Computed values

Within HSE06+D3, ErGeSe3 (R-3, No. 148) (remark: 4f moments left out) is found to have a total magnetic moment of 0.00 μB per formula unit.